DFT results

According to r2SCAN+rVV10, N4P2Pb (Pna21, #33) has a cell volume of 366.5 Å³, a number of formula units Z of 4 and a volume per atom of 13.09 Å³.

According to PET-OMat-S (machine-learned potential), CN3NbTi3 (P3m1, #156) has a cell volume of 83.09 Å³, a number of atoms in the cell of 8 and a volume per atom of 10.39 Å³.

According to DFT-r2SCAN, AsAuClCu4Li2 (P4/nmm, #129) has a cell volume (18 atoms) of 267.3 Å³ and a volume per atom of 14.85 Å³.

According to rigid-ion Morse (force field), MgO3Sn (C2/m, #12) has a cell volume of 246.0 Å³ and a number of formula units Z of 4.

At the DFT-PBE level, AlGaP2 (Pmc21, #26) shows a cell volume of 166.9 Å³ and a number of formula units Z of 2.

At the DFT-r2SCAN level, CoRhSi (P4/nmm, #129) shows a cell volume (6 atoms) of 73.80 Å³.

According to DFT-PBEsol, CaO6Sn2Sr (P4/mmm, #123) has a cell volume of 132.2 Å³, a number of formula units Z of 1 and a volume per atom of 13.22 Å³.

At the rigid-ion Morse (force field) level, GeO8Si3 (P3, #143) shows a cell volume of 211.5 Å³ and a number of formula units Z of 1.

At the PBE+U level, Cd2Mn2O9Ta2 (P-3c1, #165) shows a cell volume (30 atoms) of 385.2 Å³ and a volume per atom of 12.84 Å³.

According to PET-MAD-S 1.6 (machine-learned potential), O6Ta2Zn (C2, #5) has a cell volume of 222.5 Å³ and a number of atoms in the cell of 18.

According to DFT-r2SCAN, Nb2Si2Y (P4/mbm, #127) has a cell volume of 366.2 Å³ and a number of formula units Z of 4.

According to PET-MAD-S 1.6 (machine-learned potential), Pt2GeSi (Pmn21) has a cell volume (8 atoms) of 126.3 Å³ and a volume per atom of 15.79 Å³.